With PET-OMAD-S (machine-learned potential), we obtain for B2PN [R3m] a lowest zone-centre optic mode frequency (negative when imaginary) of 287.9 cm-1, a directionally averaged linear coefficient of thermal expansion (CTE) at 300 K of 4.320 ppm/°C, a basal-plane linear expansion coefficient α⊥ at 300 K of 5.791 ppm/°C, an αc at 300 K of 1.379 ppm/°C, a heat-capacity-weighted average of the mode Grüneisen parameters at 300 K of 1.107 and an isobaric heat capacity at 300 K of 52.72 J/(mol K).

With PBEsol+DMFT, we obtain for L21 TiCo2Al a Sommerfeld parameter γ of 18.628 mJ/(mol K²).

Calculations on PtIn with Al on 2 of 10 In sites with r²SCAN yield a volume change on formation from the elements of -8.16 %, a formation energy of -0.6669 eV/atom and an energy above competing phases of 0.0287 eV/atom.

With PBEsol+DMFT, we obtain for HfNiCuAl [P-3m1] a Sommerfeld parameter γ of 5.128 mJ/(mol K²).

Calculations on FePa4O10 [I4/m] with r²SCAN yield a ΔE_hull of 79 meV/atom, a cohesive energy per atom of 7.42 eV per atom, a total DOS at the Fermi energy of 0.54 per eV per atom, a band-structure Sommerfeld coefficient γ_band of 19.1 mJ/(mol K²), a volumetric mass density of 9.79 g/cm³ and a formation energy with SOC of -3.538 eV per atom.

With r²SCAN, we obtain for HoNi4P2 [P42/mnm] a heat capacity Cv at 50 K of 31.5 J/(mol K), a heat capacity Cv at 100 K of 88.9 J/(mol K), a heat capacity Cv at 200 K of 141.4 J/(mol K), a heat capacity Cv at 298 K of 158.2 J/(mol K), a heat capacity Cv at 600 K of 170.1 J/(mol K) and a heat capacity Cv at 1000 K of 172.9 J/(mol K).

With r²SCAN, we obtain for Hf2Ni4ZnIn [P-3m1] a ΔE_hull of 44 meV/atom, a cohesive energy per atom of 4.80 eV per atom, a total DOS at the Fermi energy of 0.69 per eV per atom, a band-structure Sommerfeld coefficient γ_band of 13.04 mJ/(mol K²), a volumetric mass density of 10.76 g/cm³ and a formation energy with SOC of -0.405 eV per atom.

Calculations on Rh3Cu2Sb [P-3m1] with r²SCAN yield a ΔE_hull of 0.0 meV/atom, a cohesive energy per atom of 4.65 eV per atom, a total DOS at the Fermi energy of 0.66 per eV per atom, a band-structure Sommerfeld coefficient γ_band of 9.36 mJ/(mol K²), a volumetric mass density of 11.02 g/cm³ and a formation energy with SOC of -0.207 eV per atom.

Calculations on amorphous silver-antimony-selenium (7 at.% Ag, 43 at.% Sb and 50 at.% Se) with r2SCAN+rVV10 (remark: a learned potential made the glass) yield a S_vib(300 K) of 5.56 k_B per atom and a ZPVE of 20.8 meV/atom.

Calculations on Ba2Pt4Zn3Sn [P-4m2] with r²SCAN yield a ΔE_hull of 75 meV/atom, a cohesive energy per atom of 4.16 eV per atom, a total DOS at the Fermi energy of 0.43 per eV per atom, a band-structure Sommerfeld coefficient γ_band of 10.1 mJ/(mol K²), a volumetric mass density of 10.56 g/cm³ and a formation energy with SOC of -0.684 eV per atom.

With PBEsol+DMFT, we obtain for ZrCoSi (100) [P4/nmm] (13.0 Å thick layer) a Sommerfeld parameter γ of 5.406 mJ/(mol K²).

Calculations on Sc2MgRh2 [Immm] with r²SCAN yield a ΔE_hull of 119 meV/atom, a cohesive energy per atom of 4.87 eV per atom, a total DOS at the Fermi energy of 0.56 per eV per atom, a band-structure Sommerfeld coefficient γ_band of 6.60 mJ/(mol K²) and a volumetric mass density of 5.87 g/cm³.

With r²SCAN, we obtain for Ti4NbCo [P4/mmm] a ΔE_hull of 71 meV/atom, a cohesive energy per atom of 5.05 eV per atom, a total DOS at the Fermi energy of 1.11 per eV per atom, a band-structure Sommerfeld coefficient γ_band of 15.72 mJ/(mol K²) and a volumetric mass density of 5.92 g/cm³.

With r2SCAN+rVV10, we obtain for CdAlSbTe [R3m] a vibrational entropy S_vib at T = 50 K of 29.6 J/(mol K), a vibrational entropy S_vib at T = 100 K of 67.6 J/(mol K), a vibrational entropy S_vib at T = 200 K of 122.8 J/(mol K), a vibrational entropy S_vib at T = 298 K of 159.2 J/(mol K), a vibrational entropy S_vib at T = 600 K of 226.8 J/(mol K) and a vibrational entropy S_vib at T = 1000 K of 277.2 J/(mol K).

With r²SCAN, we obtain for Y3Ga2Ge3 [I4cm] a ΔE_hull of 3 meV/atom, a cohesive energy per atom of 4.51 eV per atom, a total DOS at the Fermi energy of 0.41 per eV per atom, a band-structure Sommerfeld coefficient γ_band of 7.76 mJ/(mol K²) and a volumetric mass density of 6.13 g/cm³.

Calculations on Ca2Ag4Ga3Al [P-4m2] with r²SCAN yield a ΔE_hull of 72 meV/atom, a cohesive energy per atom of 3.06 eV per atom, a total DOS at the Fermi energy of 0.46 per eV per atom, a band-structure Sommerfeld coefficient γ_band of 10.9 mJ/(mol K²) and a volumetric mass density of 6.08 g/cm³.

Calculations on amorphous La32Nb28Zr28Bi12 oxide with r2SCAN+rVV10 (remark: a learned potential made the glass) yield a S_vib(300 K) of 2.67 k_B per atom and a ZPVE of 62.0 meV/atom.

Calculations on LaAgAu [Immm] with r²SCAN yield a ΔE_hull of 25 meV/atom, a cohesive energy per atom of 4.02 eV per atom, a total DOS at the Fermi energy of 0.74 per eV per atom, a band-structure Sommerfeld coefficient γ_band of 5.25 mJ/(mol K²), a volumetric mass density of 10.04 g/cm³ and a formation energy with SOC of -0.623 eV per atom.

With r²SCAN, we obtain for AgGeO(AsO4) [C2/c] a heat capacity Cv at 50 K of 26.4 J/(mol K), a heat capacity Cv at 100 K of 66.4 J/(mol K), a heat capacity Cv at 200 K of 119.2 J/(mol K), a heat capacity Cv at 298 K of 148.8 J/(mol K), a heat capacity Cv at 600 K of 182.4 J/(mol K) and a heat capacity Cv at 1000 K of 192.8 J/(mol K).

With r²SCAN, we obtain for BaAu3Sn4 [P4/mmm] a ΔE_hull of 37 meV/atom, a cohesive energy per atom of 3.57 eV per atom, a total DOS at the Fermi energy of 0.37 per eV per atom, a band-structure Sommerfeld coefficient γ_band of 6.96 mJ/(mol K²), a volumetric mass density of 9.68 g/cm³ and a formation energy with SOC of -0.411 eV per atom.

Calculations on FeNbTe2 [Pmna] with r2SCAN+rVV10 yield a ΔE_hull of 63 meV/atom, a cohesive energy per atom of 4.52 eV per atom, a total DOS at the Fermi energy of 0.37 per eV per atom, a band-structure Sommerfeld coefficient γ_band of 3.52 mJ/(mol K²), a volumetric mass density of 7.11 g/cm³ and a formation energy with SOC of -0.340 eV per atom.

Calculations on La2SiO4(CN2) [P21/c] with r²SCAN yield a vibrational entropy S_vib at T = 50 K of 15 J/(mol K), a vibrational entropy S_vib at T = 100 K of 55 J/(mol K), a vibrational entropy S_vib at T = 200 K of 133 J/(mol K), a vibrational entropy S_vib at T = 298 K of 196 J/(mol K), a vibrational entropy S_vib at T = 600 K of 334 J/(mol K) and a vibrational entropy S_vib at T = 1000 K of 450 J/(mol K).

Calculations on Sr2Pt4AgSb3 [P-4m2] with r²SCAN yield a ΔE_hull of 0.0 meV/atom, a cohesive energy per atom of 4.47 eV per atom, a total DOS at the Fermi energy of 0.37 per eV per atom, a band-structure Sommerfeld coefficient γ_band of 8.7 mJ/(mol K²), a volumetric mass density of 10.42 g/cm³ and a formation energy with SOC of -0.755 eV per atom.

With r2SCAN+rVV10, we obtain for La6PtSe5 [C2/m] a ΔE_hull of 3 meV/atom, a cohesive energy per atom of 5.85 eV per atom, a total DOS at the Fermi energy of 0.43 per eV per atom, a band-structure Sommerfeld coefficient γ_band of 12.2 mJ/(mol K²), a volumetric mass density of 6.98 g/cm³ and a formation energy with SOC of -2.095 eV per atom.

With r2SCAN+rVV10, we obtain for GdNpSe4 [Imm2] a ΔE_hull of 33 meV/atom, a cohesive energy per atom of 5.05 eV per atom, a total DOS at the Fermi energy of 0.55 per eV per atom, a band-structure Sommerfeld coefficient γ_band of 7.74 mJ/(mol K²), a volumetric mass density of 7.88 g/cm³ and a formation energy with SOC of -1.682 eV per atom.

With PBEsol+DMFT, we obtain for a (110) slab of Y2RuCo (ca. 7 Å thick, outermost cobalt exchanged for platinum) a Sommerfeld parameter γ of 12.024 mJ/(mol K²).

Calculations on Mg14GaSi [P-6m2] with r²SCAN yield a ΔE_hull of 84 meV/atom, a cohesive energy per atom of 1.95 eV per atom, a total DOS at the Fermi energy of 0.40 per eV per atom, a band-structure Sommerfeld coefficient γ_band of 15.0 mJ/(mol K²) and a volumetric mass density of 2.15 g/cm³.

Calculations on CoCrN2 [I-42d] with r²SCAN yield a ΔE_hull of 78 meV/atom, a cohesive energy per atom of 4.81 eV per atom, a total DOS at the Fermi energy of 0.08 per eV per atom, a band-structure Sommerfeld coefficient γ_band of 0.76 mJ/(mol K²) and a volumetric mass density of 5.56 g/cm³.

Calculations on CoB [Cmcm] with PBEsol+DMFT yield a Sommerfeld parameter γ of 1.960 mJ/(mol K²). As measured, CoB (Pnma) has a Sommerfeld coefficient of 0.66 mJ/(mol K²).

With r2SCAN+rVV10, we obtain for Li2Cu2UTe4 [C2/m] a ΔE_hull of 48 meV/atom, a cohesive energy per atom of 3.77 eV per atom, a total DOS at the Fermi energy of 0.26 per eV per atom, a band-structure Sommerfeld coefficient γ_band of 5.58 mJ/(mol K²), a volumetric mass density of 6.48 g/cm³ and a formation energy with SOC of -0.709 eV per atom.

With r²SCAN, we obtain for ScRhGa [Pnma] a ΔE_hull of 27 meV/atom, a cohesive energy per atom of 5.03 eV per atom, a total DOS at the Fermi energy of 0.65 per eV per atom, a band-structure Sommerfeld coefficient γ_band of 4.62 mJ/(mol K²) and a volumetric mass density of 7.11 g/cm³.

With r2SCAN+U, we obtain for Cs2MnO4 [Pnma] a vibrational entropy S_vib at T = 50 K of 45.5 J/(mol K), a vibrational entropy S_vib at T = 100 K of 101.5 J/(mol K), a vibrational entropy S_vib at T = 200 K of 178.5 J/(mol K), a vibrational entropy S_vib at T = 298 K of 231.7 J/(mol K), a vibrational entropy S_vib at T = 600 K of 338.1 J/(mol K) and a vibrational entropy S_vib at T = 1000 K of 422.8 J/(mol K).